First-principles data

Ba2Zn2AsSbF2 [P4mm, tetragonal] by PET-MAD-S 1.6 (machine-learned potential) -> isotropic shear modulus μ (Hill approximation) 26.45 GPa, E_Hill 67.06 GPa, c11 99.37 GPa, c12 17.92 GPa, c13 35.97 GPa, c33 59.58 GPa
Ca4Al6O12S [I-43m] by DFT (r2SCAN) -> number of electrons in occupied 3p states per Al atom 0.7, band center ε_3p − E_VBM of occupied Al states -3.20 eV, number of electrons in occupied 2p states per O atom 5.3, band center ε_2p − E_VBM of occupied O states -2.28 eV, number of electrons in occupied 3p states per S atom 5.4, band center ε_3p − E_VBM of occupied S states -0.02 eV
Sr3InAlSi2 (strontium indium aluminum silicide) [Imm2, orthorhombic] by DFT (r2SCAN) -> avg. Bader vol. (Sr) 21.9 Å3, avg. Bader vol. (In) 34.2 Å3, avg. Bader vol. (Al) 18.9 Å3, avg. Bader vol. (Si) 42.2 Å3
intermetallic FeRu7 [Fm-3m, cubic] by DFT (PBEsol) -> net spin moment 0.18 μB/atom
ZnAu2(CN)8·8H2O [P-1] by r2SCAN+rVV10 -> convex hull distance ΔE_hull 298 meV/atom, cohesive energy of the solid 4.32 eV atom⁻¹, crystal density 2.65 g/cm^3, E_form (SOC) -0.378 eV atom⁻¹
intermetallic Ti12MoSn3 [Pmmm, orthorhombic] by DFT (r2SCAN) -> number of electrons in occupied 3d states per Ti atom 2.9, centroid of the occupied Ti 3d PDOS (E_F = 0) -1.26 eV, number of electrons in occupied 4d states per Mo atom 5.5, centroid of the occupied Mo 4d PDOS (E_F = 0) -1.72 eV, number of electrons in occupied 5s states per Sn atom 1.4, centroid of the occupied Sn 5s PDOS (E_F = 0) -8.32 eV
Li2MnV(PO4)2(OH)2 [P-1, triclinic] by r2SCAN+U -> mean-field transition temperature T_MF 81 K, Curie–Weiss temperature 64 K, bandwidth of the spin-wave dispersion 31 meV, maximum magnon propagation speed 0.90 km/s
SrNi2In [Pmma] by DFT (r2SCAN) -> relative change in magnetic moment per unit volumetric strain, (dM/M)/(dV/V) 3.23, modulus of hydrostatic compression 55.6 GPa
intermetallic Ti4CoAu [P4/mmm, tetragonal] by LAK -> calculated bandgap 0.00 eV
Na2CuRhO4 (sodium copper rhodium oxide) [P2/m, monoclinic] by DFT (r2SCAN) -> closest Cu–O contact distance 2.04 angstrom, closest Rh–O contact distance 2.04 angstrom, closest Na–O contact distance 2.34 angstrom
NaHf2Ta2Al13Si [P4/nmm, tetragonal] by DFT (PBEsol) -> crystal density 5.86 g/cm^3, decomposition energy ΔE_d (compound minus competing phases) 13 meV/atom, density of states at the Fermi energy 0.20 per eV per atom
ScInS2 (scandium indium sulfide) [P63/mmc, hexagonal], under biaxial strain of +1% in the (10-10) plane, other dimensions fixed by DFT-LDA (remark: doubtful) -> electron effective mass 0.42 m₀